Compound	Space group	Method	Result
Pb7O4(BO3)Br3	C2/c	GGA-PBEsol	unit-cell volume (Z = 8) 3034 Å³
NbRh	P4/mmm	BEEF-vdW	unit-cell volume (2 atoms) 32.01 Å³; volume per atom 16.00 Å³
Y6Ag4AlGa	C2/m	r²SCAN	volume of the unit cell (24 atoms) 569.1 Å³
SrHgSn	P63mc	HSE	unit cell volume (6 atoms) 174.8 Å³; volume per atom 29.13 Å³